{"formula": "Na2Cu(OH)4", "sg": "Pna21", "xc": "r²SCAN", "elastic constant (C11) [GPa]": 68.2, "elastic constant (C12) [GPa]": 26.3, "elastic constant (C13) [GPa]": 20.5, "elastic constant (C22) [GPa]": 64.1, "elastic constant (C23) [GPa]": 21.4, "elastic constant (C33) [GPa]": 101}
{"formula": "Fe3Ni4Ir", "sg": "C2/m, #12", "xc": "r²SCAN", "elastic constant (C44) [GPa]": 138, "elastic constant (C55) [GPa]": 87.4, "elastic constant (C66) [GPa]": 132, "elastic constant (C15) [GPa]": -19.8, "elastic constant (C25) [GPa]": -11.1, "elastic constant (C35) [GPa]": 43.6}
{"formula": "Sc6Ge2PTe3", "sg": "C2/m", "xc": "r²SCAN", "elastic constant (C46) [GPa]": 14.4}
{"formula": "Sr3Ag2In9", "sg": "Immm, #71", "xc": "r²SCAN", "elastic constant (C44) [GPa]": 33.8, "elastic constant (C55) [GPa]": 21.9, "elastic constant (C66) [GPa]": 35.3}
{"formula": "Ag2CuGeTe4", "sg": "I-4, #82", "xc": "r2SCAN+rVV10", "elastic constant (C11) [GPa]": 64.0, "elastic constant (C12) [GPa]": 49.3, "elastic constant (C13) [GPa]": 47.5, "elastic constant (C33) [GPa]": 59.5, "elastic constant (C44) [GPa]": 16.3, "elastic constant (C66) [GPa]": 20.0}
{"formula": "Cu7Si2", "sg": "P-3m1, #164", "xc": "r²SCAN", "elastic constant (C11) [GPa]": 273, "elastic constant (C12) [GPa]": 129, "elastic constant (C13) [GPa]": 90.7, "elastic constant (C33) [GPa]": 287, "elastic constant (C44) [GPa]": 31.8, "elastic constant (C14) [GPa]": -49.0}
{"formula": "SrAuTeO6", "sg": "C2, #5", "xc": "r²SCAN", "elastic constant (C46) [GPa]": -10.2}
{"formula": "orthorhombic SiS2", "xc": "r2SCAN+rVV10", "elastic constant (C44) [GPa]": 6.1, "elastic constant (C55) [GPa]": 1.1, "elastic constant (C66) [GPa]": 11.0}
{"formula": "Zr5Pb3Sn", "sg": "P63/mcm, #193", "xc": "r²SCAN", "elastic constant (C11) [GPa]": 192, "elastic constant (C12) [GPa]": 72.5, "elastic constant (C13) [GPa]": 52.3, "elastic constant (C33) [GPa]": 199, "elastic constant (C44) [GPa]": 59.6}
{"formula": "NbRu3P2", "sg": "Pmc21, #26", "xc": "r²SCAN", "elastic constant (C11) [GPa]": 350, "elastic constant (C12) [GPa]": 222, "elastic constant (C13) [GPa]": 189, "elastic constant (C22) [GPa]": 455, "elastic constant (C23) [GPa]": 191, "elastic constant (C33) [GPa]": 359}
{"formula": "YRu4P3", "sg": "P4/mmm", "xc": "r²SCAN", "elastic constant (C11) [GPa]": 338, "elastic constant (C12) [GPa]": 176, "elastic constant (C13) [GPa]": 103, "elastic constant (C33) [GPa]": 265, "elastic constant (C44) [GPa]": 61.3, "elastic constant (C66) [GPa]": 167}
{"formula": "AuCrF6", "sg": "R-3, #148", "xc": "r2SCAN+U", "elastic constant (C15) [GPa]": -12.5}
{"formula": "La2InSi", "sg": "Amm2, #38", "xc": "r²SCAN", "elastic constant (C44) [GPa]": 30.0, "elastic constant (C55) [GPa]": 28.8, "elastic constant (C66) [GPa]": 60.4}
{"formula": "EuZrS3", "sg": "Pnma, #62", "xc": "r²SCAN", "elastic constant (C11) [GPa]": 73.8, "elastic constant (C12) [GPa]": 39.1, "elastic constant (C13) [GPa]": 44.7, "elastic constant (C22) [GPa]": 138, "elastic constant (C23) [GPa]": 39.2, "elastic constant (C33) [GPa]": 89.5}
{"formula": "Sr4Cu3Si", "sg": "Pmm2, #25", "xc": "r²SCAN", "elastic constant (C44) [GPa]": 21.6, "elastic constant (C55) [GPa]": 17.6, "elastic constant (C66) [GPa]": 17.3}
{"formula": "Ir4CuB3", "sg": "Pmmm, #47", "xc": "r²SCAN", "elastic constant (C44) [GPa]": 69.2, "elastic constant (C55) [GPa]": 82.6, "elastic constant (C66) [GPa]": 108}
{"formula": "Zr4Co3Ge", "sg": "Pm, #6", "xc": "r²SCAN", "elastic constant (C44) [GPa]": 74.9, "elastic constant (C55) [GPa]": 39.0, "elastic constant (C66) [GPa]": 82.7, "elastic constant (C15) [GPa]": 4.6, "elastic constant (C25) [GPa]": 0.3, "elastic constant (C35) [GPa]": 10.4}
{"formula": "Au2SnSb", "sg": "R-3m, #166", "xc": "r²SCAN", "elastic constant (C11) [GPa]": 114, "elastic constant (C12) [GPa]": 65.3, "elastic constant (C13) [GPa]": 81.4, "elastic constant (C33) [GPa]": 96.7, "elastic constant (C44) [GPa]": 41.5, "elastic constant (C14) [GPa]": 26.1}
{"formula": "CrNiIr", "sg": "P21/m, #11", "xc": "r²SCAN", "elastic constant (C44) [GPa]": 82.6, "elastic constant (C55) [GPa]": 111, "elastic constant (C66) [GPa]": 104, "elastic constant (C15) [GPa]": 11.8, "elastic constant (C25) [GPa]": -8.3, "elastic constant (C35) [GPa]": 0.2}
{"formula": "BaSi2TeO8", "sg": "C2/m, #12", "xc": "r²SCAN", "elastic constant (C11) [GPa]": 111, "elastic constant (C12) [GPa]": 61.0, "elastic constant (C13) [GPa]": 23.6, "elastic constant (C22) [GPa]": 238, "elastic constant (C23) [GPa]": 45.7, "elastic constant (C33) [GPa]": 116}
{"formula": "CrFeCoGe", "sg": "Imm2, #44", "xc": "r²SCAN", "elastic constant (C44) [GPa]": 165, "elastic constant (C55) [GPa]": 124, "elastic constant (C66) [GPa]": 74.8}
{"formula": "C3H10ClN3S", "sg": "P-1", "xc": "r2SCAN+rVV10", "elastic constant (C24) [GPa]": 1.1, "elastic constant (C25) [GPa]": -1.0, "elastic constant (C26) [GPa]": -2.1, "elastic constant (C34) [GPa]": 0.8, "elastic constant (C35) [GPa]": 5.3, "elastic constant (C36) [GPa]": -0.2}
{"formula": "YbOsB2", "sg": "Pnma, #62", "xc": "r²SCAN", "elastic constant (C11) [GPa]": 366, "elastic constant (C12) [GPa]": 89.8, "elastic constant (C13) [GPa]": 137, "elastic constant (C22) [GPa]": 421, "elastic constant (C23) [GPa]": 152, "elastic constant (C33) [GPa]": 374}
{"formula": "C4H6ClN3Zn", "sg": "P21/c, #14", "xc": "r2SCAN+rVV10", "elastic constant (C11) [GPa]": 20.3, "elastic constant (C12) [GPa]": 16.6, "elastic constant (C13) [GPa]": 16.9, "elastic constant (C22) [GPa]": 34.4, "elastic constant (C23) [GPa]": 28.0, "elastic constant (C33) [GPa]": 47.6}